With GFN1-xTB (tight binding), we obtain for ordered Ga0.8Al0.2As in I-4m2 (remark: without LO-TO splitting) a top optical phonon of 337 cm⁻¹.
With MACE-MPA-0 (machine-learned potential), we obtain for Zr2Cd3Ga in Fmmm (remark: without LO-TO splitting) a top optical phonon of 212 cm⁻¹.
Calculations on Li7TaO6 in R3 (+2.4% biaxial strain in the (0001) plane, other dimensions held) with r2SCAN (remark: without LO-TO splitting) yield a top optical phonon of 728 cm⁻¹.
Calculations on PbO in Aem2 with r2SCAN+rVV10 (remark: without LO-TO splitting) yield a top optical phonon of 438 cm⁻¹.
With PET-OMat-S (machine-learned potential), we obtain for V2FePtNi4Pd4 in P1 (remark: without LO-TO splitting) a top optical phonon of 256 cm⁻¹.
Calculations on Sn2BiGaSe2S3 in Cm with PET-OMat-S (machine-learned potential) (remark: without LO-TO splitting) yield a top optical phonon of 333 cm⁻¹.
With r2SCAN, we obtain for AgCuCdSiSe4 in I-4 (remark: without LO-TO splitting) a top optical phonon of 400 cm⁻¹.
With r2SCAN, we obtain for CuPdO2 in Pmna (remark: without LO-TO splitting) a top optical phonon of 632 cm⁻¹.